Simulation summary

| Compound | Space group | Case | Functional | Remark | Result |
|---|---|---|---|---|---|
| orthorhombic Se (selenium) | C222_1 | electrons in the conduction band | HSE06 + SOC | - | largest ratio of power factor to scattering time at 300 K 18 ×10¹⁰ W/(m K² s); largest ratio of power factor to scattering time at 600 K 55 ×10¹⁰ W/(m K² s); largest ratio of power factor to scattering time at 900 K 89 ×10¹⁰ W/(m K² s) |
| trigonal K2Pt(CN)6 (potassium hexacyanoplatinate(IV)) | P-31m | electrons in the conduction band | r2SCAN + SOC | The electrons are so heavy that they may hop rather than move in bands, which the calculation assumes | largest ratio of power factor to scattering time at 300 K 6.1 ×10¹⁰ W/(m K² s); largest ratio of power factor to scattering time at 600 K 4.1 ×10¹⁰ W/(m K² s); largest ratio of power factor to scattering time at 900 K 2.9 ×10¹⁰ W/(m K² s) |
| orthorhombic BaCaPb | Pnma | p-type carriers | r2SCAN + SOC | The undoped crystal's own electrons and holes change the coefficient by 10 μV/K or more up to 10¹⁹ per cm³ at 600 K and up to 10²⁰ at 900 K, and the second set's often at heavier doping and lower temperature too. Those values, of which some even have their sign reversed, hang on the gap, and on giving electrons and holes the same relaxation time. r2SCAN usually makes a gap too narrow | largest ratio of power factor to scattering time at 300 K 9.1 ×10¹⁰ W/(m K² s); largest ratio of power factor to scattering time at 600 K 16 ×10¹⁰ W/(m K² s); largest ratio of power factor to scattering time at 900 K 18 ×10¹⁰ W/(m K² s) |
| rhombohedral ScHCl | R-3m | electrons in the conduction band | r2SCAN + SOC | The undoped crystal's own electrons and holes change the coefficient by 10 μV/K or more up to 10²¹ per cm³ at 300 K, up to 10²¹ at 600 K and up to 10²¹ at 900 K, and the second set's often at heavier doping and lower temperature too. Those values hang on the overlap, and on giving electrons and holes the same relaxation time. r2SCAN can close a real gap. HSE06 gives these bands no gap | largest ratio of power factor to scattering time at 300 K 4.6 ×10¹⁰ W/(m K² s); largest ratio of power factor to scattering time at 600 K 11 ×10¹⁰ W/(m K² s); largest ratio of power factor to scattering time at 900 K 16 ×10¹⁰ W/(m K² s) |
| monoclinic PdGeS3 | C2/m | electrons in the conduction band | r2SCAN + SOC | - | largest ratio of power factor to scattering time at 600 K 30 ×10¹⁰ W/(m K² s); largest ratio of power factor to scattering time at 900 K 48 ×10¹⁰ W/(m K² s) |
| BiScSe3 | P21/m | holes | HSE06 + SOC | - | largest ratio of power factor to scattering time at 300 K 5.6 ×10¹⁰ W/(m K² s); largest ratio of power factor to scattering time at 600 K 11 ×10¹⁰ W/(m K² s); largest ratio of power factor to scattering time at 900 K 17 ×10¹⁰ W/(m K² s) |
| K2Mg(CO3)2 | R-3m | electrons | HSE06 + SOC | - | largest ratio of power factor to scattering time at 300 K 4.2 ×10¹⁰ W/(m K² s); largest ratio of power factor to scattering time at 600 K 12 ×10¹⁰ W/(m K² s); largest ratio of power factor to scattering time at 900 K 20 ×10¹⁰ W/(m K² s) |
| ScInTe3 | Cmc21 | holes | r2SCAN + SOC | The undoped crystal's own electrons and holes change the coefficient by 10 μV/K or more up to 10¹⁸ per cm³ at 600 K and up to 10¹⁹ at 900 K, and the second set's often at heavier doping and lower temperature too. Those values hang on the gap, and on giving electrons and holes the same relaxation time. r2SCAN usually makes a gap too narrow. HSE06 gives these bands a gap of 0.86 eV | largest ratio of power factor to scattering time at 300 K 3.5 ×10¹⁰ W/(m K² s); largest ratio of power factor to scattering time at 600 K 11 ×10¹⁰ W/(m K² s); largest ratio of power factor to scattering time at 900 K 18 ×10¹⁰ W/(m K² s) |
| tetragonal Tl2HgGeTe4 | I-42m | electrons in the conduction band | HSE06 + SOC | - | largest ratio of power factor to scattering time at 300 K 7.7 ×10¹⁰ W/(m K² s); largest ratio of power factor to scattering time at 600 K 25 ×10¹⁰ W/(m K² s); largest ratio of power factor to scattering time at 900 K 45 ×10¹⁰ W/(m K² s) |
| Ca6SnO8 | Fm-3m | electrons | HSE06 + SOC | - | largest ratio of power factor to scattering time at 300 K 2.7 ×10¹⁰ W/(m K² s); largest ratio of power factor to scattering time at 600 K 7.4 ×10¹⁰ W/(m K² s); largest ratio of power factor to scattering time at 900 K 13 ×10¹⁰ W/(m K² s) |
| orthorhombic Ag2PbGeS4 | Ama2 | electrons in the conduction band | HSE06 + SOC | - | largest ratio of power factor to scattering time at 300 K 10 ×10¹⁰ W/(m K² s); largest ratio of power factor to scattering time at 600 K 22 ×10¹⁰ W/(m K² s); largest ratio of power factor to scattering time at 900 K 32 ×10¹⁰ W/(m K² s) |
| Cs4Mg3H10 | Cmce | holes | r2SCAN + SOC | - | largest ratio of power factor to scattering time at 300 K 12 ×10¹⁰ W/(m K² s); largest ratio of power factor to scattering time at 600 K 20 ×10¹⁰ W/(m K² s); largest ratio of power factor to scattering time at 900 K 23 ×10¹⁰ W/(m K² s) |
| orthorhombic Ba2CaBi2 | Cmc2_1 | electrons in the conduction band | r2SCAN + SOC | The undoped crystal's own electrons and holes change the coefficient by 10 μV/K or more up to 10¹⁸ per cm³ at 900 K, and the second set's often at heavier doping and lower temperature too. Those values hang on the gap, and on giving electrons and holes the same relaxation time. r2SCAN usually makes a gap too narrow | largest ratio of power factor to scattering time at 900 K 20 ×10¹⁰ W/(m K² s) |
| monoclinic Ca2BiGaO6 | P2_1/c | electrons in the conduction band | r2SCAN + SOC | - | largest ratio of power factor to scattering time at 300 K 3.2 ×10¹⁰ W/(m K² s); largest ratio of power factor to scattering time at 600 K 8.8 ×10¹⁰ W/(m K² s); largest ratio of power factor to scattering time at 900 K 16 ×10¹⁰ W/(m K² s) |
| trigonal Sr3Ga3Ge2SbO14 | P321 | electrons in the conduction band | HSE06 + SOC | - | largest ratio of power factor to scattering time at 300 K 2.6 ×10¹⁰ W/(m K² s); largest ratio of power factor to scattering time at 600 K 7.1 ×10¹⁰ W/(m K² s); largest ratio of power factor to scattering time at 900 K 13 ×10¹⁰ W/(m K² s) |
| NdB3O6 | C2/c | holes | r2SCAN + SOC | - | largest ratio of power factor to scattering time at 300 K 13 ×10¹⁰ W/(m K² s); largest ratio of power factor to scattering time at 600 K 26 ×10¹⁰ W/(m K² s); largest ratio of power factor to scattering time at 900 K 33 ×10¹⁰ W/(m K² s) |